{"compound": "monoclinic lutetium pyrogermanate", "space_group": "C2/m", "method": "DFT (r2SCAN)", "remark": "doubtful", "hole mass (harmonic mean over directions) [m_e]": 2.744}
{"compound": "orthorhombic ZrTiRh", "space_group": "Imma", "method": "DFT (r2SCAN)", "calculated band gap [eV]": 0.0}
{"compound": "tetragonal BeMnSe₂", "space_group": "I4̄2d", "method": "DFT (r2SCAN)", "net magnetic moment [μB per atom]": 0.0}
{"compound": "R-3m NaLuS2(0001) on Pnma YF3(101)", "method": "r2SCAN+rVV10 with HSE06 band edges", "valence offset (film less substrate) [eV]": 6.18, "conduction offset (film less substrate) [eV]": -0.883}
{"compound": "monoclinic Na₂HgGe₂S₆", "space_group": "Cc", "method": "DFT (r2SCAN)", "calculated least direct gap with spin-orbit coupling [eV]": 2.43}
{"compound": "tetragonal HfB₂O₅", "space_group": "I4₁/amd", "method": "DFT (r2SCAN)", "density [g/cm³]": 5.34, "energy above competing phases [meV/atom]": 92, "cohesive energy [eV/atom]": 7.05}
{"compound": "monoclinic DySCl", "space_group": "P2₁/c", "method": "hybrid DFT (HSE06)", "remark": "4f levels left out", "calculated band gap [eV]": 3.7}
{"compound": "triclinic Mg₂TaNb₂O₈", "space_group": "P1̄", "method": "DFT (r2SCAN)", "field gradient Vzz (Ta) [×10²¹ V/m²]": -16.8, "field gradient's asymmetry (Ta)": 0.12, "quadrupole coupling size (Ta) [MHz]": 1288, "highest NQR line (Ta) [MHz]": 276}